| formula | symmetry | method | unit cell volume [Å³] | number of formula units Z |
|---|---|---|---|---|
| tetragonal CaCuS2 | P4/mmm | PBE | 80.45 | 1 |